Calculated properties

Au2PdSn [P4/mmm]; r²SCAN; resistivity × MFP, worst axis 10.0 ×10⁻¹⁶ Ω m²
V3WRu2 [P4/mmm]; r²SCAN; resistivity × MFP, worst axis 17.2 ×10⁻¹⁶ Ω m²; current spin polarization 1 %
Pt4GaBi5 [C2/m]; r²SCAN; resistivity × MFP, worst axis 27.5 ×10⁻¹⁶ Ω m²
Ti4NbIr3 [Pmmm]; r²SCAN; resistivity × MFP, worst axis 29.4 ×10⁻¹⁶ Ω m²
Mg2Ni2In [C2/c]; r²SCAN; resistivity × MFP, worst axis 29.7 ×10⁻¹⁶ Ω m²
Mg2Cu6As5 [I4/mmm]; r²SCAN; resistivity × MFP, worst axis 17.0 ×10⁻¹⁶ Ω m²
CaCo3Rh3As4 [P-6m2]; r²SCAN; resistivity × MFP, worst axis 51.9 ×10⁻¹⁶ Ω m²
Nb5Rh6Au [Immm]; r²SCAN; resistivity × MFP, worst axis 24.9 ×10⁻¹⁶ Ω m²
BaMg4Au4 [P42/nmc]; r²SCAN; resistivity × MFP, worst axis 19.7 ×10⁻¹⁶ Ω m²
LaAg [Cmcm]; r²SCAN; resistivity × MFP, worst axis 18.0 ×10⁻¹⁶ Ω m²; current spin polarization -10 %
Ce2Zn6Ge3 [P-62m]; r²SCAN; resistivity × MFP, worst axis 82.8 ×10⁻¹⁶ Ω m²
Zr2Ta3Mo [R-3m]; r²SCAN; resistivity × MFP, worst axis 12.1 ×10⁻¹⁶ Ω m²